Q: What does PBE give for 2H-molybdenum ditelluride?
A: The cell volume (6 atoms) is 168.0 Å³.